Compound & Space group & Case & Theory & Electronic heat capacity coefficient γ [mJ/(mol K²)] \\
\hline
Cr$_4$CoNiB$_4$ & Pmmm, #47 & - & PBEsol+DMFT & 22.74 \\
Ni$_5$AsTe$_2$ & I4/mmm, #139 & - & PBEsol+DMFT & 16.320 \\
Pd$_3$Ni$_7$ & C2/m, #12 & (100)-oriented surface, 12.7 Å slab & PBEsol+DMFT & 248.9 \\
Ru$_5$Ge & P2/m, #10 & -1% [010] uniaxial strain & PBEsol+DMFT & 18.432 \\
Rh$_2$CuAl$_3$ & P3m1, #156 & - & PBEsol+DMFT & 9.558 \\
Mn2PbAl & P4/mmm & on the lattice of Mn2GaAl & PBEsol+DMFT & 36.412 \\
TiNb2Ga4 & I4/mmm & (101) surface, 4.2 Å film & PBEsol+DMFT & 14.623 \\
Co4PtMn3 & R3m & - & PBEsol+DMFT & 84.96 \\
Ti2Ta2CoAl7 & Imm2 & - & PBEsol+DMFT & 20.88 \\
CoPdNi & C2/m, #12 & (100)-oriented surface, 10.6 Å slab & PBEsol+DMFT & 117.72 \\
PdAgO$_2$ & Pmmm, #47 & +2% biaxial strain in (001), no Poisson relaxation & PBEsol+DMFT & 4.328 \\
Ni3AgN & Pm-3m & +3% biaxial strain in the (001) plane & PBEsol+DMFT & 31.460 \\
CrCo5 & Amm2 & (010) surface, 3.7 Å film & PBEsol+DMFT & 147.36 \\
C15 Cr$_2$Zr & Fd$\bar{3}$m, #227 & - & PBEsol+DMFT & 4.863 \\
VWO$_5$ & C2/c, #15 & - & PBEsol+DMFT & 13.020 \\
HfTi$_2$O & - & (100)-oriented slab, approximately 9 Å thick, indexed in the unit cell of the ordered structure & PBEsol+DMFT & 9.544 \\